Task: estimate the r2SCAN with HSE06 band edges result for the Mg self-interstitial (Mg_i) in Hf2MgO5 (Cmcm) (optimal growth conditions for forming the defect) (remark: further charges may be stable).
Answer: formation energy for E_F in the middle of the band gap -1.67 eV

Task: estimate the r2SCAN+rVV10 with HSE06 band edges result for H at an interstitial site (H_i) in BiMgSbSr2 (Cmc21) (optimal growth conditions for forming the defect).
Answer: formation energy for E_F in the middle of the band gap 1.15 eV

Task: estimate the hybrid DFT (HSE06) result for BaO6PtW (P312).
Answer: calculated min. direct gap 3.33 eV, bandgap calculated with spin–orbit coupling (SOC) 3.03 eV and calculated minimum direct band gap with spin-orbit coupling 3.04 eV

Q: What does r2SCAN+rVV10 give for Br6CsRb2Tl3 (C2/m)?
A: The number of 5p electrons per cesium atom in filled states is 6.0, the Cs 5p-band center vs. VBM (occupied states) is -7.05 eV, the number of 4p electrons per rubidium atom in filled states is 6.0, the Rb 4p-band center vs. VBM (occupied states) is -9.60 eV, the number of 6s electrons per thallium atom in filled states is 2.0 and the Tl 6s-band center vs. VBM (occupied states) is -3.36 eV.

Q: What does DFT (r2SCAN) give for the (010) surface of AlInSe3 (Cc)?
A: The surface formation energy is 0.39 J/m2.

Task: estimate the DFT (r2SCAN) result for CsK3Mg2Sn2 (Pm).
Answer: E_hull 12 meV atom⁻¹, energy of cohesion 1.88 eV/atom, crystallographic density D_x 2.68 g cm⁻³ and formation enthalpy with spin-orbit coupling -0.238 eV/atom

Q: What does PBEsol+DMFT give for NaRhSe2 (R3m)?
A: The calculated band gap is 1.08 eV.

Q: What does DFT (PBEsol) give for In3SbTe2 (Immm) (at 1 GPa)?
A: The average DOS within approximately ±0.2 eV of the Fermi level is 0.284 states/eV per atom.

Q: What does DFT (r2SCAN) give for Ba3O4Pt (P-1)?
A: The crystallographic density D_x is 7.47 g cm⁻³, the energy above the lowest-energy combination of other phases is -5 meV atom⁻¹ and the energy of cohesion is 5.23 eV/atom.

Task: estimate the DFT (LDA) result for Br2I2LaO4Y3 (I4mm).
Answer: hole effective mass (harmonic mean over directions) 0.810 m₀ and alloy formation enthalpy from the P4mm parent compounds Y2O2BrI and La2O2BrI 5.557 meV atom⁻¹

Task: estimate the hybrid DFT (HSE06) result for AsGaO3 (R3m).
Answer: ΔE_f -1.53 eV/atom

Task: estimate the r2SCAN+rVV10 result for PuRb4Se8Y3 (R-3m).
Answer: average QTAIM charge of Rb 0.79 e, average QTAIM charge of Y 1.98 e, average QTAIM charge of Pu 1.75 e and average QTAIM charge of Se -1.35 e

Q: What does DFT (r2SCAN) give for M'-lutetium tantalate?
A: The single-crystal elastic constant C11 is 335 GPa, the single-crystal elastic constant C12 is 76.4 GPa, the single-crystal elastic constant C13 is 127 GPa, the single-crystal elastic constant C22 is 132 GPa, the single-crystal elastic constant C23 is 79.2 GPa and the single-crystal elastic constant C33 is 343 GPa.

Task: estimate the hybrid DFT (HSE06) result for La2NiP2 (P63/mmc).
Answer: calculated band gap 0.00 eV

Q: What does DFT (r2SCAN) give for Ag4LaMg2Y (R-3m)?
A: The Fermi-level density of states is 0.75 per eV per atom.

Task: estimate the DFT (r2SCAN) result for IrTi2Zn (P4/mmm).
Answer: EFG tensor eigenvalue V_zz for Ti -3.49 ×10²¹ V/m², titanium electric field gradient (EFG) asymmetry parameter 0.38, absolute value of eQV_zz/h at the titanium nucleus 20.8 MHz, frequency of the uppermost Ti NQR line 4.40 MHz, EFG tensor eigenvalue V_zz for Zn -1.52 ×10²¹ V/m² and zinc electric field gradient (EFG) asymmetry parameter 0.00